Crystal	Space group	System	Method	Remark	Result	lab value
Ru2Ni6Si3Ge	Pm	-1% biaxial strain in the (100) plane	r²SCAN	-	lattice constant a 5.647 angstrom; b lattice parameter 3.576 angstrom; c 6.886 angstrom; calculated density 8.492 g cm⁻³; mean NN distance 2.290 angstrom; shortest Si–neighbor distance in the first coordination shell 2.208 angstrom	-
Mn2Co3Ge	P-3m1	Sb substituting for Ge, 1 in 6	GGA-PBEsol	-	lattice constant a 4.010 angstrom; c 9.850 angstrom; ⟨d⟩ from the doped site to its 8 NNs 2.517 angstrom; volume change per atom 1.720 %	-
hexagonal Zr<sub>2</sub>N<sub>2</sub>Te	#194	-	r²SCAN	-	lattice constant a 3.705 angstrom; c 14.08 angstrom; calculated density 6.706 g cm⁻³; mean NN distance 2.347 angstrom; shortest Te–neighbor distance in the first coordination shell 3.099 angstrom; distance from Te to its farthest first-shell neighbor 3.705 angstrom	-
hexagonal niobium metal	#194	-	r²SCAN	-	lattice constant a 5.478 angstrom; c 8.645 angstrom	-
hexagonal SrAu<sub>2</sub>Al<sub>3</sub>	#191	-	r²SCAN	-	lattice constant a 5.673 angstrom; c 4.292 angstrom; calculated density 7.807 g cm⁻³; mean NN distance 2.796 angstrom; average distance from Au to its 6 nearest neighbors 2.700 angstrom	-
cadmium thiogallate (CdGa<sub>2</sub>S<sub>4</sub>)	-	-	r²SCAN	-	lattice constant a 5.600 angstrom; c 10.198 angstrom	a = 5.577, c = 10.08 Å (thiogallate)
monoclinic Ta<sub>7</sub>Se<sub>12</sub>	#12	-	r2SCAN+D3(BJ)	-	lattice constant a 5.952 angstrom; b lattice parameter 10.31 angstrom; c 13.10 angstrom	-
trigonal Nb<sub>4</sub>W<sub>2</sub>Mo<sub>3</sub>	#164	-	r²SCAN	-	lattice constant a 4.544 angstrom; c 8.374 angstrom; calculated density 11.39 g cm⁻³; mean NN distance 2.737 angstrom	-
tetragonal ScRu<sub>2</sub>P<sub>2</sub>	#139	-	r²SCAN	-	lattice constant a 3.989 angstrom; c 9.221 angstrom; calculated density 6.994 g cm⁻³; mean NN distance 2.434 angstrom	-
tetragonal ordered Hf<sub>0.25</sub>Ti<sub>0.25</sub>Zr<sub>0.5</sub>TaGe	#99	-	r²SCAN	-	lattice constant a 3.854 angstrom; c 14.68 angstrom; calculated density 10.84 g cm⁻³; mean NN distance 2.745 angstrom; shortest Hf–neighbor distance in the first coordination shell 2.791 angstrom; distance from Hf to its farthest first-shell neighbor 2.799 angstrom	-
monoclinic ordered Sn<sub>0.25</sub>Si<sub>0.75</sub>	#12	Sn-site Ga, 25% Ga doping	r²SCAN	doubtful: two programs disagree under PBEsol	lattice constant a 15.06 angstrom; c 6.956 angstrom	-
bcc lithium metal	-	-	GGA-PBE	-	lattice constant a 3.435 angstrom	a = 3.5 Å (bcc, 298 K)
Sc4CNSe2	P2/m	V substituting for Sc (next to 2 C and 1 N), 1 in 16	r²SCAN	-	lattice constant a 5.987 angstrom; b lattice parameter 3.454 angstrom; c 6.373 angstrom; ⟨d⟩ from the doped site to its 3 NNs 2.276 angstrom; volume change per atom -1.087 %	-
monoclinic HfTeSe<sub>4</sub>	#10	-	r2SCAN+D3(BJ)	-	lattice constant a 6.160 angstrom; b lattice parameter 3.837 angstrom; c 6.787 angstrom; calculated density 6.438 g cm⁻³; mean NN distance 2.698 angstrom; interaxial angle β in the conventional cell 90.67 deg	-
diboron trisulfide-I	-	-	rev-vdW-DF2	-	lattice constant a 3.928 angstrom; b lattice parameter 10.744 angstrom; c 18.676 angstrom; β angle 98.10 deg	-
tetragonal Ti<sub>2</sub>PdAl<sub>8</sub>	#123	-	r²SCAN	-	lattice constant a 4.074 angstrom; c 10.59 angstrom; calculated density 3.950 g cm⁻³; mean NN distance 2.655 angstrom	-